Compound; Symmetry; Theory; Result
CsI2F; P4/mmm; r²SCAN+rVV10; volume per atom 37.1 Å³ per atom
K3Ag2O4; Cmcm; HSE06; calculated VBM–CBM gap 2.03 eV
triclinic C₂₄H₃₅I₂NO₅; P1, #1; r²SCAN+rVV10; "Bader volume averaged over C sites 8.5 Å3; Bader volume averaged over H sites 6.4 Å3; Bader volume averaged over O sites 15.3 Å3; Bader volume averaged over N sites 7.3 Å3; Bader volume averaged over I sites 49.4 Å3"
BaMgGe; P213; r2SCAN; "electron effective mass mn* (density of states) 1.8 m₀; effective DOS Nc (T = 300 K) 6e+19 cm^-3; energy distance from the lowest conduction band to the next 0.00 eV; hole mass 0.64 m₀; density of states effective mass of holes 2.2 m₀; effective density of states at the valence band edge at room temperature 8.1e+19 cm^-3"